DFT results

1. monoclinic BHfLuO₅ (No. 15): DFT-PBE density 8.12 g/cm³, energy above competing phases 166 meV/atom, cohesive energy 7.10 eV/atom
2. trigonal Ge₂SrZn₂ (No. 164): DFT-r2SCAN density 5.32 g/cm³, energy above competing phases 178 meV/atom, cohesive energy 2.74 eV/atom, states at Fermi level 0.50 per eV per atom